1. YPd2Ga [Pnma], (100) surface, 10.9 Å film: optPBE-vdW work function 4.5 eV
2. TiTaWAl [P4mm]: rSCAN volume 16 Å³/atom
3. γ-dicalcium silicate [Pnma], point defect Al(Si): HSE06 hybrid DFT (remark: further charges may be stable) emission width at 300 K (electron capture at charge 0) 0.78 eV
4. Mg3Ir [P63cm]: r2SCAN meta-GGA electrons per atom (filled shells, Ir 5d) 8.9, band centre from the Fermi level (filled shells, Ir 5d) -2.24 eV
5. Ta2RuPtSn2 [I-42d], at 600 K: r2SCAN meta-GGA median free path (heat carriers) 41 nm, median speed (heat carriers) 2.4 km/s, median lifetime (heat carriers) 14 ps
6. Ba2LuUO6 [Fm-3m]: r²SCAN+U energy above hull 16 meV/atom, density 7.98 g/cm³
7. YZnTe2 [Amm2]: r²SCAN+rVV10 reflectance (450 nm) 37 %, reflectance (550 nm) 35 %, reflectance (633 nm) 33 %, reflectance (650 nm) 33 %
8. MgGe2O5 [P-1]: r2SCAN meta-GGA highest phonon frequency 881 cm-1, highest longitudinal phonon frequency at gamma 873 cm-1, mean phonon frequency 426 cm-1, Debye temperature of the mean phonon frequency 817 K, widest phonon gap 0 cm-1, zero point energy 79.2 meV/atom
9. Y2SnC [R-3m]: r2SCAN meta-GGA mean Bader charge (Y) 1.73 e, mean Bader charge (Sn) -1.15 e, mean Bader charge (C) -2.31 e
10. MgPdPt [Pnma]: r2SCAN meta-GGA absorption of a small sphere in water (400 to 700 nm) 18 μm²/μm³, absorption of a small sphere in water (700 to 1350 nm) 5.1 μm²/μm³
11. La4BiSb2 [I-42d]: r²SCAN+rVV10 bulk modulus 48 GPa
12. Rb2Se3O7 [P-1]: r2SCAN meta-GGA volume 19 Å³/atom